Crystal & Space group & Case & Functional & Remark & Result & lab value \\
\hline
O$_{24}$VZr$_{11}$ & P1 & - & r2SCAN+U and HSE06 & signs depend on the cell's orientation & piezoelectric modulus d$_{21}$ -1.0 pC/N; piezoelectric modulus d$_{22}$ -1.0 pC/N; piezoelectric modulus d$_{23}$ 1.1 pC/N; piezoelectric modulus d$_{24}$ -0.5 pC/N; piezoelectric modulus d$_{25}$ 0.5 pC/N; piezoelectric modulus d$_{26}$ 0.5 pC/N & - \\
CaB5O8(OH)·H2O & P21/c & O vacancy, site 4e at 0.39 0.67 0.28, in the growth that favours it most & r2SCAN+rVV10 with HSE06 band edges & further charges may be stable & formation energy (charge +2, Fermi level at VBM) 0.25 eV; formation energy (charge +1, Fermi level at VBM) 2.75 eV; formation energy (charge 0, Fermi level at VBM) 3.69 eV & - \\
Cd$_3$HgSe$_8$Zn$_4$ & R3m & - & HSE06 hybrid DFT & - & average volume per atom 26 Å³/atom & - \\
MgSe$_2$Zn & Pmc2$_1$ & - & DD-r2SCANH & - & computed band gap 3.5 eV & - \\
LaAgZn & C2/m & - & r2SCAN meta-GGA & - & average Bader volume per La atom 23.9 Å³; average Bader volume per Ag atom 25.2 Å³; average Bader volume per Zn atom 20.8 Å³ & - \\
Ca$_5$InZn$_2$ & I4/mcm & (001) slab, terminated by a half-occupied layer of In, with 2 Ca beneath & r2SCAN meta-GGA & - & E$_{surf}$ 0.7 J/m² & - \\
CuPSe & Pnma & evaluated at temperature T = 300 K & r2SCAN meta-GGA & - & phonon frequency at which cumulative κ$_{lat}$ reaches 50% of the total 47 cm^-1; phonon frequency at which cumulative κ$_{lat}$ reaches 90% of the total 118 cm^-1 & - \\
beta-Li3TaO4 & C2/c & holes & r2SCAN with spin–orbit coupling & - & S (300 K, doping 1e+18 cm⁻³) 754 uV/K; S (300 K, doping 1e+19 cm⁻³) 556 uV/K; S (300 K, doping 1e+20 cm⁻³) 360 uV/K; S (300 K, doping 1e+21 cm⁻³) 175 uV/K & - \\
CuAl$_{0.5}$B$_{0.5}$Se$_2$ & I$\bar{4}$2d & configurationally random alloy & HSE06 hybrid DFT & - & computed band gap 2.5 eV & - \\
GaTaY & P4/nmm & - & SevenNet-l3i5 (machine-learned potential) & - & bulk modulus 90 GPa & - \\
stillwellite-type strontium borophosphate & - & (21$\bar{3}$0) slab, terminated by O (out of BO$_2$), with O (out of BO$_3$), SrPO$_2$ (out of Sr$_2$BP$_2$O$_2$), O, SrP (out of SrPO), BO (out of BO$_2$), O, 2 O (out of 3 O), O, BO$_3$, SrBPO$_2$ (out of Sr$_2$BP$_2$O$_2$), O, SrP (out of SrPO) and BO$_2$ beneath and, on the other side, terminated by O (out of SrPO), with O, SrP (out of Sr$_2$BP$_2$O$_2$), O (out of 3 O), O (out of BO$_2$), O (out of SrPO), O, SrBP (out of Sr$_2$BP$_2$O$_2$), BO$_2$ (out of BO$_3$), O, 3 O, O, BO (out of BO$_2$) and SrPO beneath & r2SCAN meta-GGA & - & average surface energy 0.80 J/m²; occupied surface-state level above the bulk VBM 0.41 eV; energy of the lowest unoccupied surface state below the CBM 0.71 eV; azimuthally averaged mean surface stress (tensile > 0) 1.2 N/m & - \\
zinc monosulfide & P3m1 & - & r2SCAN meta-GGA & - & frequency of the most intense Raman mode 274 cm^-1; percent area of the most intense Raman band 21; absolute Raman scattering efficiency of the strongest line 8.4 ×10⁻⁹ per cm per sr; total Raman scattering efficiency S 40 ×10⁻⁹ per cm per sr; average ion-clamped dielectric constant 5.41 & ZnS (phase not stated): electronic permittivity = 5.2 \\